{"formula": "Sr4Dy2NiGa2O11", "sg": "C2/m", "xc": "r2SCAN", "remark": "4f moments left out", "net moment per formula unit [μB]": 0.00}
{"formula": "monoclinic PmNiO3", "sg": "P2_1/m, No. 11", "xc": "r2SCAN+U", "remark": "4f moments left out", "magnetic moment [μB/formula unit]": 0.00}
{"formula": "perovskite RbVF3", "xc": "PBE+rVV10L", "magnetic moment [μB/formula unit]": 0.00}
{"formula": "rhombohedral AlGePo", "sg": "R-3m, No. 166", "xc": "r2SCAN+rVV10", "magnetic moment [μB per formula unit]": 0.00}
{"formula": "monoclinic Bi3SIBr2", "sg": "C2/m, No. 12", "xc": "r2SCAN+rVV10", "total magnetic moment [μB/formula unit]": 0.00}
{"formula": "rhombohedral Ge3Sb4", "sg": "R-3m, No. 166", "xc": "rev-vdW-DF2", "magnetic moment [μB/formula unit]": 0.00}
{"formula": "SrVO2H", "sg": "P4/mmm", "xc": "r2SCAN", "total magnetic moment per formula unit [μB]": 0.00}
{"formula": "trigonal HfZr3Zn8", "sg": "P3m1, No. 156", "xc": "r2SCAN", "net moment per formula unit [μB]": 4.39}